Simulation summary

Task: estimate the r²SCAN result for Cu5O4(PO4)2 (P21/c).
Answer: net moment 0.05 μB/atom

Q: What does r²SCAN give for Sr4TiRuO8 (Cmmm)?
A: The elastic constant (C44) is 51.7 GPa, the elastic constant (C55) is 93.6 GPa and the elastic constant (C66) is 51.8 GPa.

Q: What does r2SCAN+rVV10 give for YIr2(100) [Fd-3m] on AlGaN2(100) [Pmc2_1] [wurtzite (11-20)]?
A: The shortest distance across is 2.13 Å and the interface dipole is 0.04 eV.

Q: What does r2SCAN+rVV10 give for orthorhombic Co6Lu2YCa3 (Cmmm, #65)?
A: The density of states within about 0.4 eV of the Fermi level is 0.794 states/eV per atom.

Q: What does r²SCAN give for a nickel-for-iron substitution in orthorhombic Pt2CoFe (Cmmm, #65) (substitution level 1/8)?
A: The lattice constant a is 5.421 Å, the lattice constant b is 7.424 Å, the lattice constant c is 2.707 Å, the mean distance from the doped site to its 12 nearest neighbours is 2.671 Å and the change in volume per atom is -0.313 %.

Q: What does HSE06 give for triclinic FeLi2Cs2O4 (P-1, #2)?
A: The calculated band gap is 2.53 eV.

Task: estimate the HSE06 result for cubic Laves phase Al2U (remark: doubtful).
Answer: energy of formation -0.36 eV/atom
Experiment gives Al2U (Fd-3m) a formation enthalpy of -22.2 kcal/mol (298 K).

Task: estimate the r²SCAN result for the (11-28) face of hexagonal Cd3Sr4Si5 (P-6m2, #187).
Answer: surface energy 0.76 J/m2

Q: What does r²SCAN give for tetragonal Sn4PdNi (P4/mmm, #123)?
A: The volume is 21.4 Å³/atom.

Task: estimate the r²SCAN result for amorphous SiO2/largely crystalline HfO2 with an oxide layer of Pb (remark: a learned potential made the glass).
Answer: threshold shift -0.876 V, added thickness 3.101 Å and energy per cation from its crystalline oxide -0.447 eV

Q: What does r²SCAN give for HfFeNiAl (F-43m)?
A: The electrons per atom (filled shells, Al 3p) is 2.5 and the band centre from the Fermi level (filled shells, Al 3p) is -3.23 eV.

Q: What does r²SCAN give for SrScIrO6 (P312)?
A: The rms displacement along one axis at 0 K (Sr) is 0.043 Å, the rms displacement along one axis at 0 K (Sc) is 0.047 Å, the rms displacement along one axis at 0 K (Ir) is 0.030 Å and the rms displacement along one axis at 0 K (O) is 0.060 Å.